First-principles data

r2SCAN+rVV10 predicts that TlYGa2I6 in R3, No. 146 has a formation energy of -0.9 eV/atom.

hybrid DFT (HSE06) gives Sc2RuCu in Fm-3m a formation energy of -0.5 eV/atom.